Calculated properties

When K2Li2US4 (C2/m) is calculated with r²SCAN, the energy separation between the spin-up and spin-down valence band maxima is 1.73 eV and the conduction band edge splitting ΔE_c between spin channels is 0.83 eV.

We ran r²SCAN+rVV10 on C12H22CoO6 (P-1) and found that its energy separation between the spin-up and spin-down valence band maxima is 0.40 eV and its conduction band edge splitting ΔE_c between spin channels is 0.28 eV.

We ran r²SCAN+U on Bi2ZnCrO6 (P1) and found that its energy separation between the spin-up and spin-down valence band maxima is 0.60 eV and its conduction band edge splitting ΔE_c between spin channels is 1.61 eV.

When Na4FeAl3O8 (P1) is calculated with r²SCAN+U, the energy separation between the spin-up and spin-down valence band maxima is 0.38 eV and the conduction band edge splitting ΔE_c between spin channels is 0.33 eV.

We ran r²SCAN+rVV10 on Rb2La2PaSe6 (C2/m) and found that its energy separation between the spin-up and spin-down valence band maxima is 1.81 eV and its conduction band edge splitting ΔE_c between spin channels is 0.12 eV.

We ran r²SCAN+rVV10 on C14H8CuN4S2 (C2/c) and found that its energy separation between the spin-up and spin-down valence band maxima is 0.20 eV and its conduction band edge splitting ΔE_c between spin channels is 0.70 eV.

When C24H28EuLiN8S4 (C2) is calculated with r²SCAN+rVV10, the energy separation between the spin-up and spin-down valence band maxima is 0.06 eV and the conduction band edge splitting ΔE_c between spin channels is 2.40 eV.

When MnPa2MoO8 (I-4m2) is calculated with r²SCAN+U, the energy separation between the spin-up and spin-down valence band maxima is 0.79 eV and the conduction band edge splitting ΔE_c between spin channels is 0.06 eV.